DFT results

HSE06 hybrid DFT run on Ta8AgAu3 [P1, No. 1] (remark: doubtful: it includes the strain energy of another functional's geometry) finished: energy of mixing from Ta2Au and Ta2Ag in the C2/m structure = -0.815 meV/atom